Computed values

## monoclinic HgS2O7 in P2_1/c, monoclinic
HSE06+D3 results
unit cell volume: 541.2 Å³
number of formula units Z: 4
volume per atom: 13.53 Å³

## rhombohedral KLuS2 (potassium lutetium sulfide) in R-3m, rhombohedral
HSE06 hybrid DFT results
unit-cell volume (hexagonal axes, 12 atoms): 299.5 Å³

## NiZnAl4 in I422
MACE-MPA-0 (machine-learned potential) results
cell volume (Z = 2): 180.0 Å³

## triclinic Hg2NpO4 (mercury neptunium oxide) in P-1, triclinic
r2SCAN+rVV10 results
unit-cell volume: 115.5 Å³
number of formula units Z: 1

## Fe2VO4 in Imma
r2SCAN+U results
conventional cell volume: 304.4 Å³
number of formula units Z: 4

## rhombohedral PdCo3GeSi3 in R3, rhombohedral
PET-OMat-S (machine-learned potential) results
conventional cell volume (hexagonal axes): 290.6 Å³
number of atoms in the cell: 24

## rhombohedral CuNiMn2O6 (copper nickel manganese oxide) in R3, rhombohedral
r2SCAN+U results
unit cell volume (hexagonal axes, 30 atoms): 286.8 Å³
volume per atom: 9.560 Å³

## cubic Co-W-Al compound Co2WAl in Fm-3m, cubic
r2SCAN meta-GGA results
unit-cell volume: 201.4 Å³
number of formula units Z: 4
volume per atom: 12.59 Å³

## W3As2O12 in P31m
GGA-PBE results
unit cell volume: 273.5 Å³
number of formula units Z: 1

## Tl in P63/mmc
GGA-PBE results
conventional cell volume: 63.24 Å³
number of atoms in the cell: 2

## YGe2TaO8 in I-4
r2SCAN+D3(BJ)-ATM results
unit cell volume (Z = 2): 252.5 Å³

## monoclinic TaTe2I2 in C2/m, monoclinic
optB86b-vdW results
volume of the conventional unit cell (Z = 4): 632.4 Å³

## HfTi7V16O56 in R-3
r2SCAN meta-GGA results
volume of the conventional unit cell (hexagonal axes): 3730 Å³
number of formula units Z: 3

## monoclinic LiH2As3O9 in P2_1/c, monoclinic
r2SCAN meta-GGA results
conventional cell volume: 736.2 Å³
number of atoms in the cell: 60

## tetragonal BaSr2Ru3O9 (barium strontium ruthenium oxide) in P4/mmm, tetragonal
SevenNet-0 (machine-learned potential) results
unit cell volume (Z = 1): 193.3 Å³

## hexagonal Li-Pd-Bi compound LiPd5Bi3 in P6_3/mcm, hexagonal
r2SCAN+rVV10 results
unit cell volume (18 atoms): 335.0 Å³

## Ta3Pd in Cmmm
TM results
conventional cell volume: 135.8 Å³
number of formula units Z: 2

## tetragonal La-Zn-Ga compound La2ZnGa in P4/mmm, tetragonal
r2SCAN meta-GGA results
unit-cell volume (Z = 1): 106.9 Å³

## orthorhombic Sc-Fe-Zn compound Sc2Fe2Zn in Immm, orthorhombic
GGA-PBEsol results
cell volume: 153.2 Å³
number of formula units Z: 2

## monoclinic Ba(SCN)2 (barium thiocyanate) in C2/c, monoclinic
r2SCAN meta-GGA results
volume of the unit cell (28 atoms): 611.8 Å³

## monoclinic Cs2Se (cesium selenide) in P2_1/c, monoclinic
PBE+D3(BJ) results
volume of the conventional unit cell: 521.0 Å³
number of formula units Z: 4
volume per atom: 43.42 Å³

## monoclinic In4Se3S in Pm, monoclinic
rVV10 results
volume of the unit cell: 238.6 Å³
number of formula units Z: 1

## half-Heusler HfPtPb in F-43m
r2SCAN meta-GGA results
volume of the unit cell: 266.4 Å³
number of atoms in the cell: 12
volume per atom: 22.20 Å³

## monoclinic Sn2Pb2S3Se in Cm, monoclinic
GGA-PBEsol results
volume of the unit cell (16 atoms): 404.7 Å³

## monoclinic SnGe2SeTe2 in Cm, monoclinic
r2SCAN meta-GGA results
unit cell volume: 338.2 Å³
number of atoms in the cell: 12

## tetragonal TiMoGe (titanium molybdenum germanide) in P4/nmm, tetragonal
GGA-PBEsol results
cell volume: 90.63 Å³
number of formula units Z: 2

## rhombohedral Li2TeI6 in R-3, rhombohedral
r2SCAN+D3(BJ) results
unit-cell volume (hexagonal axes, Z = 3): 944.2 Å³

## LuGa31O48 in R3
B3LYP results
unit cell volume (hexagonal axes, Z = 3): 2405 Å³

## hexagonal Tm-Zn-In compound TmZnIn in P6_3mc, hexagonal
r2SCAN meta-GGA results
cell volume: 130.3 Å³
number of formula units Z: 2

## monoclinic La2Y2O5(O2) in C2/m, monoclinic
r2SCAN meta-GGA results
unit cell volume (Z = 2): 319.2 Å³

## orthorhombic Mo-W-Al compound MoW2Al in Imm2, orthorhombic
GGA-PBE results
volume of the conventional unit cell (Z = 2): 125.8 Å³
volume per atom: 15.72 Å³

## tetragonal Hf2TaWSi2 (hafnium tantalum tungsten silicide) in P-4m2, tetragonal
rev-vdW-DF2 results
cell volume: 103.5 Å³
number of formula units Z: 1